DFT results

## O3SnTi (P21/m), nitrogen incorporated on the oxygen sublattice (NO), site 2e at 0.31 0.25 0.39, in the growth that favours it most
r2SCAN+rVV10 with HSE06 band edges results
remark: further charges may be stable
defect formation energy ΔH_D,q (q = +2, E_F = E_V): 1.06 eV
defect formation energy ΔH_D,q (q = +1, E_F = E_V): 1.30 eV
defect formation energy ΔH_D,q (q = -1, E_F = E_V): 2.77 eV

## Al2O7Si2 (C2/m), missing oxygen atom (VO), site 2c at 0 0 0.5, in the growth that favours it most
r2SCAN with HSE06 band edges results
remark: further charges may be stable; The perfect crystal gains by a distortion that a defect or a carrier set off in another calculation, so it is probably unstable at 0 K, and these numbers are for the undistorted form; Its formation energy is below zero at every Fermi level, so either the crystal takes up this defect in bulk, or a competing phase that would limit it isn't listed
defect formation energy ΔH_D,q (q = +2, E_F = E_V): -8.07 eV
defect formation energy ΔH_D,q (q = +1, E_F = E_V): -3.23 eV
defect formation energy ΔH_D,q (q = 0, E_F = E_V): -0.28 eV

## Nb2Se9 (P-1), sulfur incorporated on the selenium sublattice (SSe), site 2i at 0.08 0.84 0.17, in the growth that favours it most
r2SCAN+rVV10 with HSE06 band edges results
remark: further charges may be stable
defect formation energy ΔH_D,q (q = 0, E_F = E_V): 0.12 eV

## AgCdCuGeSe4 (I-4), fluorine incorporated on the selenium sublattice (FSe), in the growth that favours it most
r2SCAN+rVV10 with HSE06 band edges results
defect formation energy ΔH_D,q (q = +1, E_F = E_V): 0.85 eV
defect formation energy ΔH_D,q (q = -1, E_F = E_V): 2.18 eV

## Cd4MgSe5 (I-4), interstitial selenium (Se_{i}), in the growth that favours it most
r2SCAN+rVV10 with HSE06 band edges results
defect formation energy ΔH_D,q (q = +2, E_F = E_V): 1.11 eV
defect formation energy ΔH_D,q (q = +1, E_F = E_V): 1.17 eV
defect formation energy ΔH_D,q (q = 0, E_F = E_V): 1.52 eV
defect formation energy ΔH_D,q (q = -1, E_F = E_V): 4.15 eV

## Al2MoO6 (P42/mnm), silicon incorporated on the aluminum sublattice (SiAl), in the growth that favours it most
r2SCAN with HSE06 band edges results
remark: further charges may be stable
defect formation energy ΔH_D,q (q = +1, E_F = E_V): -1.38 eV

## AgS3Ta (Cmcm), missing silver atom (VAg), in the growth that favours it most
r2SCAN with HSE06 band edges results
defect formation energy ΔH_D,q (q = 0, E_F = E_V): 0.41 eV
defect formation energy ΔH_D,q (q = -1, E_F = E_V): 0.43 eV

## MgO5Sn2 (Cmcm), chlorine incorporated on the oxygen sublattice (ClO), site 8f at 0 0.05 0.12, in the growth that favours it most
r2SCAN with HSE06 band edges results
remark: further charges may be stable
defect formation energy ΔH_D,q (q = +1, E_F = E_V): -1.40 eV
defect formation energy ΔH_D,q (q = -1, E_F = E_V): 6.32 eV

## cubic trihafnium tetranitride, missing nitrogen atom (VN), in equilibrium with the phases into which the crystal would decompose
r2SCAN with HSE06 band edges results
remark: further charges may be stable
defect formation energy ΔH_D,q (q = +2, E_F = E_V): 0.64 eV
defect formation energy ΔH_D,q (q = +1, E_F = E_V): 1.53 eV
defect formation energy ΔH_D,q (q = 0, E_F = E_V): 3.47 eV

## polar orthorhombic zirconium oxide, boron incorporated on the zirconium sublattice (BZr), in the growth that favours it most
r2SCAN with HSE06 band edges results
defect formation energy ΔH_D,q (q = +1, E_F = E_V): 1.97 eV
defect formation energy ΔH_D,q (q = -1, E_F = E_V): 4.30 eV

## PtOF2 (Pca21), interstitial F, in equilibrium with the phases into which the crystal would decompose
r2SCAN+rVV10 with HSE06 band edges results
defect formation energy ΔH_D,q (q = +1, E_F = E_V): 2.58 eV
defect formation energy ΔH_D,q (q = 0, E_F = E_V): 3.13 eV
defect formation energy ΔH_D,q (q = -1, E_F = E_V): 5.20 eV

## AgGaSe4Zn2 (I-42m), hydrogen in an interstitial position (H_{i}), in the growth that favours it most
r2SCAN with HSE06 band edges results
defect formation energy ΔH_D,q (q = +1, E_F = E_V): 0.66 eV
defect formation energy ΔH_D,q (q = -1, E_F = E_V): 3.58 eV

## MgCd4Te5 (I-4m2), Cd vacancy, site 4e at 0 0 0.2, in the growth that favours it most
r2SCAN+rVV10 with HSE06 band edges results
remark: further charges may be stable
defect formation energy ΔH_D,q (q = +2, E_F = E_V): 1.66 eV
defect formation energy ΔH_D,q (q = 0, E_F = E_V): 2.06 eV
defect formation energy ΔH_D,q (q = -1, E_F = E_V): 2.36 eV
defect formation energy ΔH_D,q (q = -2, E_F = E_V): 3.06 eV

## PdSeO3 (C2/m), Cl on O's site, site 4i at 0.11 0 0.87, in equilibrium with the phases into which the crystal would decompose
r2SCAN+rVV10 with HSE06 band edges results
remark: further charges may be stable
defect formation energy ΔH_D,q (q = +1, E_F = E_V): 0.84 eV
defect formation energy ΔH_D,q (q = 0, E_F = E_V): 2.03 eV

## delafossite AgAlO2 (R-3m), interstitial H, in equilibrium with the phases into which the crystal would decompose
r2SCAN with HSE06 band edges results
defect formation energy ΔH_D,q (q = +1, E_F = E_V): 0.67 eV

## BeHgSe2 (Pna21), missing mercury atom (VHg), in the growth that favours it most
r2SCAN with HSE06 band edges results
remark: further charges may be stable
defect formation energy ΔH_D,q (q = +2, E_F = E_V): 1.09 eV
defect formation energy ΔH_D,q (q = 0, E_F = E_V): 1.73 eV
defect formation energy ΔH_D,q (q = -1, E_F = E_V): 2.14 eV
defect formation energy ΔH_D,q (q = -2, E_F = E_V): 2.82 eV